Within DFT-LDA, the Sb_Te defect (next to 3 Al) in trigonal ordered Ga0.75Al0.25Te0.25Se0.75 in P3m1 (site fraction 1/6) (remark: doubtful: it includes the strain energy of another functional's geometry) is found to have a substitution energy of 1.35 eV.

Within HSE, V substituting for Cd in cinnabar-type CdTe in P3121 (1 in 12) (remark: doubtful: it includes the strain energy of another functional's geometry) is found to have a substitution energy of -0.31 eV.